Simulation summary

formula, space group, method, result
Fe5Co4Ge, C2/m, PET-OMat-S (machine-learned potential), cell volume (Z = 2) 232.6 Å³
K6O2Te, P-31m, LDA, cell volume 283.4 Å³; number of atoms in the cell 9; volume per atom 31.49 Å³
Pa2Ni9P, Immm, r2SCAN, cell volume (24 atoms) 312.5 Å³
Li3Mn2(HP2O7)(P2O7), P1, r2SCAN+U, cell volume (24 atoms) 277.4 Å³
BiRu2O5, P4/mmm, r2SCAN+rVV10, cell volume (Z = 1) 96.00 Å³
In3AlSe6, R3, PBEsol, cell volume (hexagonal axes) 722.2 Å³; number of formula units Z 3
RuAsSe, P21/c, rev-vdW-DF2, cell volume (Z = 4) 218.2 Å³
D03 triiron aluminide, -, BLYP, cell volume 195.8 Å³; number of atoms in the cell 16